First-principles data

| formula | symmetry | theory | remark | result |
|---|---|---|---|---|
| Ba1 N3 Ni1 | C2/m | r2SCAN with spin–orbit coupling | The undoped crystal's own electrons and holes change the coefficient by 10 μV/K or more up to 10¹⁹ per cm³ at 600 K and up to 10²⁰ at 900 K, and the second set's often at heavier doping and lower temperature too. Those values, of which some even have their sign reversed, hang on the gap, and on giving electrons and holes the same relaxation time. r2SCAN usually makes a gap too narrow. HSE06 gives these bands a gap of 1.66 eV; The holes are so heavy that they may hop rather than move in bands, which the calculation assumes | electrical conductivity per relaxation time σ/τ of the undoped material at room temperature 6.1e-05 ×10¹⁸ per Ω m s; electrical conductivity per relaxation time σ/τ of the undoped material at 600 K 0.035 ×10¹⁸ per Ω m s; electrical conductivity per relaxation time σ/τ of the undoped material at 900 K 0.29 ×10¹⁸ per Ω m s |
| Ca5 N5 V1 | Pbcm | HSE | - | theoretical direct band gap 2.83 eV; theoretical band gap with SOC 2.79 eV |